Simulation summary

With r²SCAN+U, we obtain for Rb2Co2PaO6 [Cm] an electron mass (along a) of 11 m_e and an electron mass (along b) of 12 m_e.

Calculations on FrAt2 [C2/m, No. 12] with r²SCAN+rVV10 yield an electron mass (along [101]) of 0.077 m_e, an electron mass (along b) of 10 m_e and an electron mass (at 2° from [10−1]) of 13 m_e.

Calculations on Ta2Co2GaSb [I-42d] with r2SCAN meta-GGA yield an electron mass (in the ab plane) of 1.4 m_e and an electron mass (along c) of 1.4 m_e.

With r2SCAN meta-GGA, we obtain for tetragonal SiS2 [I-42d, No. 122] an electron mass (in the ab plane) of 0.64 m_e and an electron mass (along c) of 0.39 m_e.

Calculations on Li7N2H [R-3m, No. 166] with r2SCAN meta-GGA yield an electron mass (in the ab plane) of 0.44 m_e and an electron mass (along c) of 0.51 m_e.

Calculations on Ca2TiO(PO4)2 [Cc] with r2SCAN meta-GGA yield an electron mass (along [101]) of 2.1 m_e and an electron mass (at 5° from [10−1]) of 5.0 m_e.

With r²SCAN+U+rVV10, we obtain for RbTlMnCl4 [P21/m] an electron mass (at 4° from [101]) of 0.79 m_e, an electron mass (at 20° from a) of 0.98 m_e and an electron mass (along b) of 2.4 m_e.

With r²SCAN+U, we obtain for Fe5O7F3 [Pmn21] an electron mass (along c) of 2.3 m_e and an electron mass (along b) of 3.1 m_e.

Calculations on C17H14N2O2 [P-1] with r²SCAN+rVV10 yield an electron mass (at 3° from b) of 5.1 m_e and an electron mass (at 17° from [10−1]) of 30 m_e.

With r²SCAN+rVV10, we obtain for CsLaIn2Cl6 [R3] an electron mass (in the ab plane) of 15 m_e and an electron mass (along c) of 26 m_e.

With r2SCAN meta-GGA, we obtain for Rb3TiOF5 [I4mm, No. 107] an electron mass (in the ab plane) of 14 m_e.

Calculations on RbYMnWO6 [P2_1, No. 4] with r²SCAN+U yield an electron mass (along b) of 3.7 m_e, an electron mass (at 4° from a) of 7.8 m_e and an electron mass (at 4° from the normal to the ab plane) of 42 m_e.